DFT results

rhombohedral Na3BAs2 (R-3c, #167)
functional: r²SCAN+rVV10
unit cell volume (hexagonal axes): 863.3 Å³
number of formula units Z: 6

tetragonal Mo2Ni2Si3Ge (P4mm, #99)
functional: DFT-r2SCAN
conventional cell volume: 103.1 Å³
number of formula units Z: 1

perovskite MnRbF3
functional: PBE+U
unit cell volume: 80.62 Å³
number of atoms in the cell: 5

InAlPAs (Pmm2)
functional: RPBE
unit-cell volume: 101.8 Å³
number of formula units Z: 1

orthorhombic Pt3ScLu2Li3Si3 (Imm2, #44)
functional: DFT-HSE06
cell volume V (24 atoms): 371.9 Å³

rhombohedral SnPbSeTe (R3m, #160)
functional: DFT-PBEsol
cell volume (hexagonal axes): 356.4 Å³
number of atoms in the cell: 12

spinel Ga2ZnO4
functional: DFT-r2SCAN
volume of the unit cell: 577.9 Å³
number of atoms in the cell: 56

tetragonal Nb-Ru-Pd-Sn compound Nb2RuPdSn2 (I-42d, #122)
functional: DFT-r2SCAN
unit cell volume (24 atoms): 475.9 Å³
volume per atom: 19.83 Å³